crystal  space group  method  result
bismuth vanadium oxide Bi4V2O11  Cm  GW (G0W0@r2SCAN)  calculated least direct gap 4.23 eV; quasiparticle weight at valence top 0.76; quasiparticle weight at conduction bottom 0.74; calculated band gap with spin-orbit coupling 3.97 eV; calculated least direct gap with spin-orbit coupling 4.04 eV
barium gold indium germanide Ba2Au6InGe  C2/m  r2SCAN  field gradient Vzz (Ba) 2.44 ×10²¹ V/m²; field gradient's asymmetry (Ba) 0.28; quadrupole coupling size (Ba) 13.9 MHz; highest NQR line (Ba) 7.04 MHz; field gradient Vzz (In) 9.59 ×10²¹ V/m²; field gradient's asymmetry (In) 0.49
palladium indium antimonide Pd4InSb  Pnma  r2SCAN  quadrupole coupling size (Sb) 168 MHz; highest NQR line (Sb) 47.3 MHz
thallium manganese neptunium sulfide Tl2MnNp2S6  C2/m  r2SCAN+rVV10 shifted to the HSE06 gap  refractive index at long wavelengths 2.57; electronic permittivity 6.60; refractive index at 589 nm 2.97; birefringence at long wavelengths 0.132; birefringence at 589 nm 0.456; onset of direct absorption at 1 per μm 2.03 eV